Q: What does r2SCAN+D4 give for GeAs$_2$Se$_4$ (R-3m, rhombohedral)?
A: The total spin moment is 0.00 μB per formula unit.

Task: estimate the DFT (r2SCAN) result for MgNb$_5$Rh$_6$ (P2/m, monoclinic).
Answer: total spin moment 0.00 μB per formula unit

Q: What does DFT (r2SCAN) give for tetragonal IrO6Sr2Zn (I4/m)?
A: The total spin moment is 0.00 μB per formula unit.

Task: estimate the LAK result for V2Se5 (Cmmm) (remark: another spin order may be lower).
Answer: total spin moment 0.59 μB per formula unit